DFT results

crystal  symmetry  theory  result
ZrFeGa5  P4/mmm  r2SCAN  calculated band-gap energy 0.00 eV
Mn2Pd8Te  Immm  r2SCAN  largest sphere-integrated spin magnetic moment 4.25 μB